{"compound": "Cu2IBr3", "space_group": "Pm", "method": "r²SCAN+rVV10 shifted to the HSE06 gap", "theoretical onset above band gap [eV]": 0.01, "onset of direct absorption at 10 per μm [eV]": 1.79, "efficiency of an ideal solar cell 0.5 μm thick by direct absorption [%]": 32.2}
{"compound": "La6OsO12", "space_group": "R-3", "method": "r²SCAN shifted to the HSE06 gap", "theoretical onset above band gap [eV]": 0.06, "onset of direct absorption at 10 per μm [eV]": 3.38, "direct absorption at 589 nm [per μm]": 0.00, "efficiency of an ideal solar cell 0.5 μm thick by direct absorption [%]": 11.5}